formula & space group & system & functional & remark & result \\
\hline
LaAs2 & Cc & S dopant on an As site, site 4a at 0.2 0.38 0.1, in the growth that favours it most & r2SCAN with HSE06 band edges & further charges may be stable & formation energy with Fermi level at valence band top (charge +1) -0.01 eV; formation energy with Fermi level at valence band top (charge 0) 1.03 eV \\
Cu2B2SeS3 & C2 & missing B atom, in the growth that favours it most & r2SCAN with HSE06 band edges & - & formation energy with Fermi level at valence band top (charge -2) 4.05 eV; formation energy with Fermi level at valence band top (charge -3) 5.02 eV \\
C10H6N2O4 & P-1 & missing H atom, site 2i at 0.07 0.11 0.45, in equilibrium with the phases into which the crystal would decompose & r2SCAN+rVV10 with HSE06 band edges & - & formation energy with Fermi level at valence band top (charge +1) -0.42 eV; formation energy with Fermi level at valence band top (charge 0) 0.33 eV; formation energy with Fermi level at valence band top (charge -1) 2.75 eV \\
orthorhombic Ba2SiO4 & Pnma & interstitial H, in the growth that favours it most & r2SCAN with HSE06 band edges & - & formation energy with Fermi level at valence band top (charge +1) -1.97 eV; formation energy with Fermi level at valence band top (charge -1) 6.51 eV \\
K3Ge(OH)S3·H2O & P-1 & K vacancy, site 2i at 0.25 0.74 0.44, in equilibrium with the phases into which the crystal would decompose & r2SCAN with HSE06 band edges & further charges may be stable & formation energy with Fermi level at valence band top (charge 0) 1.37 eV; formation energy with Fermi level at valence band top (charge -1) 2.50 eV \\
gamma-Si3N4 & Fd-3m & missing Si atom, site 16d at 0.5 0.5 0.5, in the growth that favours it most & r2SCAN with HSE06 band edges & - & formation energy with Fermi level at valence band top (charge -3) 14.88 eV; formation energy with Fermi level at valence band top (charge -4) 17.82 eV \\
Ba3Si2As4 & C2/c & Sn on As's site, site 8f at 0.25 0.2 0.29, in the growth that favours it most & r2SCAN+rVV10 with HSE06 band edges & further charges may be stable & formation energy with Fermi level at valence band top (charge +3) 0.76 eV; formation energy with Fermi level at valence band top (charge +2) 0.94 eV; formation energy with Fermi level at valence band top (charge +1) 1.03 eV; formation energy with Fermi level at valence band top (charge 0) 1.48 eV; formation energy with Fermi level at valence band top (charge -1) 2.48 eV \\
AgZnInSe3 & Cm & Sn dopant on an In site, in the growth that favours it most & r2SCAN+rVV10 with HSE06 band edges & - & formation energy with Fermi level at valence band top (charge +1) -0.01 eV; formation energy with Fermi level at valence band top (charge 0) 0.93 eV; formation energy with Fermi level at valence band top (charge -1) 2.14 eV \\
Cd2SnGeP4 & I-4 & C dopant on a P site, in the growth that favours it most & r2SCAN with HSE06 band edges & - & formation energy with Fermi level at valence band top (charge +3) 3.88 eV; formation energy with Fermi level at valence band top (charge 0) 3.22 eV; formation energy with Fermi level at valence band top (charge -1) 3.25 eV \\
BiSiTe3 & R-3 & missing Te atom, in the growth that favours it most & r2SCAN+rVV10 with HSE06 band edges & further charges may be stable & formation energy with Fermi level at valence band top (charge +2) 1.45 eV; formation energy with Fermi level at valence band top (charge +1) 1.75 eV; formation energy with Fermi level at valence band top (charge 0) 1.61 eV; formation energy with Fermi level at valence band top (charge -2) 3.06 eV; formation energy with Fermi level at valence band top (charge -3) 4.50 eV; formation energy with Fermi level at valence band top (charge -4) 6.04 eV \\
CdBe2Se3 & Fdd2 & Al on Be's site, site 8a at 0 0 0.5, in the growth that favours it most & r2SCAN with HSE06 band edges & - & formation energy with Fermi level at valence band top (charge +1) -1.56 eV; formation energy with Fermi level at valence band top (charge -1) 4.36 eV \\
Cu2ZnSiS4 & Pmn21 & Tm on Cu's site, in the growth that favours it most & r2SCAN with HSE06 band edges & - & formation energy with Fermi level at valence band top (charge +2) 0.88 eV; formation energy with Fermi level at valence band top (charge +1) 2.59 eV; formation energy with Fermi level at valence band top (charge 0) 4.05 eV; formation energy with Fermi level at valence band top (charge -1) 6.81 eV; formation energy with Fermi level at valence band top (charge -2) 9.12 eV \\
HfSnO4 & Cmmm & H interstitial, in the growth that favours it most & r2SCAN with HSE06 band edges & - & formation energy with Fermi level at valence band top (charge +1) -1.87 eV; formation energy with Fermi level at valence band top (charge 0) 2.22 eV; formation energy with Fermi level at valence band top (charge -1) 6.89 eV \\
Ti3SnO8 & Immm & Ti vacancy, site 2a at 0 0 0, in the growth that favours it most & r2SCAN with HSE06 band edges & further charges may be stable; By its imaginary polar vibration the perfect crystal would distort at 0 K, and these numbers are for the undistorted form & formation energy with Fermi level at valence band top (charge +2) 5.54 eV; formation energy with Fermi level at valence band top (charge +1) 5.37 eV; formation energy with Fermi level at valence band top (charge 0) 6.50 eV; formation energy with Fermi level at valence band top (charge -1) 7.42 eV; formation energy with Fermi level at valence band top (charge -2) 8.86 eV; formation energy with Fermi level at valence band top (charge -4) 10.45 eV \\
scheelite-type CaMoO4 & - & Ca-on-Mo antisite, in the growth that favours it most & r2SCAN with HSE06 band edges & - & formation energy with Fermi level at valence band top (charge -2) 10.13 eV; formation energy with Fermi level at valence band top (charge -3) 13.32 eV; formation energy with Fermi level at valence band top (charge -4) 16.20 eV \\
Mg5(BO3)3F & Pnma & interstitial F, in the growth that favours it most & r2SCAN with HSE06 band edges & - & formation energy with Fermi level at valence band top (charge +1) 3.16 eV; formation energy with Fermi level at valence band top (charge 0) 3.50 eV; formation energy with Fermi level at valence band top (charge -1) 5.50 eV \\